Computed values

When zinc-blende TaN (space group F-43m) is calculated with MACE-MPA-0 (machine-learned potential), the unit cell volume is 100.9 Å³ and the number of formula units Z is 4.
When Ga8AsN7 (space group Fm-3m) is calculated with PBEsol, the unit cell volume (64 atoms) is 681.2 Å³.
We ran r2SCAN on PdCrF6 (space group P-1) and found that its unit cell volume is 95.76 Å³ and its number of atoms in the cell is 8.
We ran SevenNet-0 (machine-learned potential) on BaSrTi2O6 (space group R3m) and found that its unit cell volume (hexagonal axes) is 388.4 Å³ and its number of atoms in the cell is 30.
We ran r2SCAN on SrThO3 (space group Pnma) and found that its unit cell volume is 339.4 Å³ and its number of atoms in the cell is 20.
When neodymium trihydroxide (space group P63/m) is calculated with r2SCAN, the unit cell volume is 134.0 Å³, the number of formula units Z is 2 and the volume per atom is 9.570 Å³.
We ran HSE06 on intermetallic MgRhZn (space group Amm2) and found that its unit cell volume is 176.6 Å³ and its number of atoms in the cell is 12.
When cadmium diphosphide (space group I4122) is calculated with r2SCAN, the unit cell volume (Z = 4) is 269.1 Å³ and the volume per atom is 22.42 Å³.
When queitite (Pb4Zn2Si3O11(SO4)) is calculated with r2SCAN, the unit cell volume (50 atoms) is 716.5 Å³.
When strontium lanthanum ruthenium oxide (Sr2LaRuO6) (space group P-1) is calculated with r2SCAN, the unit cell volume is 147.7 Å³, the number of atoms in the cell is 10 and the volume per atom is 14.77 Å³.
When Y2Sc2AlInN6 (space group C2) is calculated with PBEsol, the unit cell volume is 291.8 Å³ and the number of atoms in the cell is 24.
When intermetallic FeMoCo16 (space group C2/m) is calculated with PBEsol, the unit cell volume is 382.5 Å³ and the number of atoms in the cell is 36.
We ran r2SCAN on Pt2GeSiTe2 (space group P21) and found that its unit cell volume is 243.8 Å³, its number of atoms in the cell is 12 and its volume per atom is 20.32 Å³.
When NbSiC2 (space group P63mc) is calculated with SevenNet-0 (machine-learned potential) (remark: doubtful: it relaxed to a cell whose proportions differ from the given one's by over 8%), the unit cell volume (8 atoms) is 96.54 Å³.
We ran HSE06+D3 on YZnPTe (space group R-3m) and found that its unit cell volume (hexagonal axes, 24 atoms) is 605.7 Å³.
We ran LDA on strontium superoxide (space group C2/c) and found that its unit cell volume (Z = 4) is 229.5 Å³.